DFT results

Formula; Symmetry; Functional; Result
Ba3Ho4O9; No. 155; HSE06; cell volume V (hexagonal axes, Z = 3) 804.0 Å³
wurtzite magnesium telluride; No. 186; LDA; "cell volume V 129.2 Å³; number of formula units Z 2"
K2HfO3; No. 193; r2SCAN; cell volume V (Z = 4) 362.9 Å³
WGe; No. 187; PBE; "cell volume V 32.24 Å³; number of atoms in the cell 2"
SnGe2SeTe2; No. 164; r2SCAN; "cell volume V 160.8 Å³; number of formula units Z 1"
Zn3Sn3Se2Te4; No. 12; PBEsol; cell volume V (Z = 2) 603.8 Å³
MgHg2Pb2Te5; No. 44; r2SCAN; "cell volume V 793.1 Å³; number of atoms in the cell 20"
NiAg7Al8; No. 221; r2SCAN+rVV10; "cell volume V (16 atoms) 247.3 Å³; volume per atom 15.45 Å³"
Ga7P2As5; No. 160; LDA; "cell volume V (hexagonal axes, Z = 3) 909.4 Å³; volume per atom 21.65 Å³"
Ge5C; No. 119; r2SCAN; "cell volume V 226.6 Å³; number of atoms in the cell 12; volume per atom 18.88 Å³"
thortveitite-type indium germanate; -; PBEsol; "cell volume V 286.2 Å³; number of formula units Z 2; volume per atom 13.01 Å³"
YRu2GaC; No. 63; PBEsol; cell volume V (Z = 4) 306.7 Å³
Y2ScAlN4; No. 12; PBEsol; cell volume V (16 atoms) 193.1 Å³
Sr3Pd; No. 182; MACE-MPA-0 (machine-learned potential); cell volume V (Z = 2) 347.4 Å³
MgAu3; No. 194; r2SCAN; "cell volume V 138.4 Å³; number of atoms in the cell 8"
lead titanate; No. 38; LDA; cell volume V (10 atoms) 119.8 Å³